The (110) surface of Mg3Mo2Al18 (space group Fd-3m) (ending in half a plane of Al over half a plane of MgMo, 2 Al, 2 Al, half a plane of Al and Mg2MoAl4) was studied in r2SCAN meta-GGA, where its surface energy per unit area equals 1.32 J m⁻².
The (013) face of GeO$_{6}$Si$_{2}$ (space group P2$_{1}$2$_{1}$2$_{1}$, No. 19) was studied in r2SCAN meta-GGA, where its surface energy per unit area equals 1.83 J m⁻².
The (111) face of Ge$_{2}$Pt$_{3}$ (space group Cmcm, No. 63) was studied in r2SCAN meta-GGA, where its surface energy per unit area equals 1.18 J m⁻².
The (100) face of valentinite (O$_{3}$Sb$_{2}$) (outermost layer Sb, subsurface O) was studied in r2SCAN meta-GGA, where its surface energy per unit area equals 0.12 J m⁻².
Within r²SCAN+rVV10, the (001) face of Ag$_{2}$BeSnTe$_{4}$ (space group I$\bar{4}$2m, No. 121) (outermost layer half a plane of Ag, subsurface 2 Te) is found to have a surface energy per unit area of 0.42 J m⁻².
Within r2SCAN meta-GGA, the (321) face of Mo$_{7}$Zr (space group Im$\bar{3}$m, No. 229) is found to have a surface energy per unit area of 2.96 J m⁻².
Within r²SCAN+rVV10, the (20$\bar{1}$) face of MoPb$_{7}$Sn$_{8}$Te$_{16}$ (space group Fmm2, No. 42) is found to have a surface energy per unit area of 0.35 J m⁻².
Within DFT (PBEsol), the (2$\bar{1}$$\bar{1}$1) face of Hf$_{3}$NSi$_{3}$TaW (space group P$\bar{3}$1m, No. 162) is found to have a surface energy per unit area of 2.59 J m⁻².
Within r2SCAN meta-GGA, the (100) surface of SrMnRhGe2 (space group I-4m2) (4.1 Å film) (remark: doubtful: it includes the strain energy of another functional's geometry) is found to have a surface energy per unit area of 1.15 J m⁻².
Within r2SCAN meta-GGA, the (0001) face of AuNTaTi (space group R$\bar{3}$m, No. 166) is found to have a surface energy per unit area of 1.09 J m⁻².
Within r2SCAN meta-GGA, the (110) face of Ce$_{3}$Ga (space group Pm$\bar{3}$m, No. 221) (outermost layer half a plane of Ce, subsurface CeGa) is found to have a surface energy per unit area of 1.15 J m⁻².
Within r2SCAN meta-GGA, the (2$\bar{1}$$\bar{1}$2) face of CaLiO$_{4}$P (space group P31c, No. 159) is found to have a surface energy per unit area of 0.97 J m⁻².
Within r2SCAN meta-GGA, the (010) surface of Rb2SiAs2 (space group Ibam) is found to have a surface energy per unit area of 0.18 J m⁻².
Within r2SCAN meta-GGA, the (110) face of CrIrMnSi (space group F$\bar{4}$3m, No. 216) (8.2 Å slab) (remark: doubtful: it includes the strain energy of another functional's geometry) is found to have a surface energy per unit area of 2.22 J m⁻².
Within r2SCAN meta-GGA, the (110) face of Si$_{3}$W$_{5}$ (space group I4/mcm, No. 140) (outermost layer half a plane of Si, subsurface 2 W) is found to have a surface energy per unit area of 2.35 J m⁻².
Within r2SCAN meta-GGA, the (211) face of fcc Pd is found to have a surface energy per unit area of 1.76 J m⁻². In the lab, Pd (fcc, Fm-3m) shows a mean surface energy of 2.1 J/m².
Within DFT (PBEsol), the (10$\bar{1}$1) face of CInNbV (space group P6$_{3}$mc, No. 186) is found to have a surface energy per unit area of 2.13 J m⁻².
The (210) face of Fe$_{4}$HfNb (space group F$\bar{4}$3m, No. 216) was studied in r2SCAN meta-GGA, where its surface energy per unit area equals 2.75 J m⁻².
The (031) face of CuNaSe$_{2}$ (space group Pnnm, No. 58) was studied in r2SCAN meta-GGA, where its surface energy per unit area equals 0.29 J m⁻².
Within r2SCAN meta-GGA, the (001) surface of ThRu2Ge2 (space group I4/mmm) is found to have a surface energy per unit area of 1.35 J m⁻².
The (110) face of AgAlO$_{2}$ (space group I$\bar{4}$2d, No. 122) was studied in r2SCAN meta-GGA, where its surface energy per unit area equals 1.53 J m⁻².
Within r2SCAN meta-GGA, the (023) surface of Hf3O3N2 (space group Cmcm) is found to have a surface energy per unit area of 1.29 J m⁻².
Within r2SCAN meta-GGA, the (0001) face of AlNTi$_{2}$ MAX phase is found to have a surface energy per unit area of 2.37 J m⁻².
The (10$\bar{1}$) face of As$_{3}$Ba$_{2}$U (space group C2/m, No. 12) was studied in r2SCAN meta-GGA, where its surface energy per unit area equals 0.49 J m⁻².
The (20-1) surface of Y2W2C3 (space group C2/m) was studied in r2SCAN meta-GGA, where its surface energy per unit area equals 2.21 J m⁻².
The (210) surface of Be2Sn2AsP3 (space group C2) was studied in r²SCAN+rVV10, where its surface energy per unit area equals 1.13 J m⁻².
Within DFT (PBEsol), the (100) face of Fe$_{4}$Mn$_{3}$ (space group I4mm, No. 107) (4.9 Å slab) (remark: doubtful) is found to have a surface energy per unit area of 3.40 J m⁻².
Within r2SCAN meta-GGA, the (010) face of Ag$_{2}$KNaO$_{8}$Si$_{2}$Zn$_{2}$ (space group P1, No. 1) is found to have a surface energy per unit area of 0.70 J m⁻².
Within r²SCAN+rVV10, the (132) surface of Cd5SeS4 (space group I-4) is found to have a surface energy per unit area of 0.56 J m⁻².
Within r2SCAN meta-GGA, the (10$\bar{1}$5) face of MoN$_{2}$Zn (space group P6$_{3}$mc, No. 186) (remark: may be polar) is found to have a surface energy per unit area of 2.28 J m⁻².
The (100) surface of Mg2SSe (space group Pmmn) (9.4 Å film) was studied in DFT (PBEsol), where its surface energy per unit area equals 0.94 J m⁻².
The (102) face of MoSiTi$_{2}$ (space group Ama2, No. 40) was studied in r2SCAN meta-GGA, where its surface energy per unit area equals 2.19 J m⁻².